Computed values

SevenNet-l3i5 (machine-learned potential) run on YIrAl [#189] finished: G_H = 20.42 GPa, Young's modulus (Voigt–Reuss–Hill average) = 58.01 GPa, elastic stiffness coefficient c11 = 138.6 GPa, elastic stiffness coefficient c12 = 103.7 GPa, elastic stiffness coefficient c13 = 115.0 GPa, elastic stiffness coefficient c33 = 155.7 GPa